First-principles data

LaYAgGa (F$\bar{4}$3m, no. 216); DFT-r2SCAN; mean Bader basin volume (La) 23.9 Å³; mean Bader basin volume (Y) 18.3 Å³; mean Bader basin volume (Ag) 29.1 Å³; mean Bader basin volume (Ga) 31.4 Å³
Bi$_{5}$Nb$_{2}$O$_{12}$ (C2/m, no. 12); DFT-r2SCAN; mean Bader basin volume (Bi) 18.3 Å³; mean Bader basin volume (Nb) 9.6 Å³; mean Bader basin volume (O) 14.5 Å³
C$_{2}$H$_{7}$O$_{8}$PSr (P2$_{1}$/c, no. 14); r2SCAN+rVV10; mean Bader basin volume (Sr) 16.2 Å³; mean Bader basin volume (H) 2.3 Å³; mean Bader basin volume (C) 6.5 Å³; mean Bader basin volume (P) 3.5 Å³; mean Bader basin volume (O) 15.8 Å³
Ti$_{3}$Fe$_{2}$Co (P4/mmm, no. 123); DFT-r2SCAN; mean Bader basin volume (Ti) 9.8 Å³; mean Bader basin volume (Fe) 16.4 Å³; mean Bader basin volume (Co) 16.6 Å³
C$_{18}$H$_{14}$N$_{2}$O$_{3}$S (P$\bar{1}$, no. 2); r2SCAN+rVV10; mean Bader basin volume (C) 10.4 Å³; mean Bader basin volume (H) 6.4 Å³; mean Bader basin volume (O) 17.0 Å³; mean Bader basin volume (N) 10.1 Å³; mean Bader basin volume (S) 5.7 Å³
Ti3MoC4 (I4/mmm); DFT-r2SCAN; mean Bader basin volume (Ti) 7.7 Å³; mean Bader basin volume (Mo) 11.1 Å³; mean Bader basin volume (C) 11.7 Å³
Pb$_{2}$AsI (R$\bar{3}$m, no. 166); r2SCAN+rVV10; mean Bader basin volume (Pb) 28.0 Å³; mean Bader basin volume (As) 30.9 Å³; mean Bader basin volume (I) 43.5 Å³
ErPtAl (Pnma, no. 62); DFT-r2SCAN; mean Bader basin volume (Er) 15.4 Å³; mean Bader basin volume (Pt) 33.0 Å³; mean Bader basin volume (Al) 8.9 Å³
CsNaZnBr$_{4}$ (P2$_{1}$/m, no. 11); r2SCAN+rVV10; mean Bader basin volume (Cs) 39.0 Å³; mean Bader basin volume (Na) 10.4 Å³; mean Bader basin volume (Zn) 13.2 Å³; mean Bader basin volume (Br) 40.8 Å³
Mg16Zn12Sn (Cm); DFT-r2SCAN; mean Bader basin volume (Mg) 7.8 Å³; mean Bader basin volume (Zn) 30.7 Å³; mean Bader basin volume (Sn) 39.0 Å³
In7Ga3Sn2 (P2/m); DFT-r2SCAN; mean Bader basin volume (In) 28.6 Å³; mean Bader basin volume (Ga) 21.5 Å³; mean Bader basin volume (Sn) 27.9 Å³
Bi3FeCr2O12 (C2/c); r2SCAN+U; mean Bader basin volume (Bi) 17.5 Å³; mean Bader basin volume (Fe) 8.9 Å³; mean Bader basin volume (Cr) 6.8 Å³; mean Bader basin volume (O) 13.8 Å³